1. monoclinic La2BaF8 (C2/m): r2SCAN mean atomic volume 16.3 Å³/atom
2. orthorhombic Mo9VTi2 (Immm): r2SCAN mean atomic volume 15.4 Å³/atom
3. triclinic MoNb11Ga3MnO36 (P1): r2SCAN mean atomic volume 11.8 Å³/atom
4. rhombohedral In2Ni9Sc (R-3m): r2SCAN mean atomic volume 13.0 Å³/atom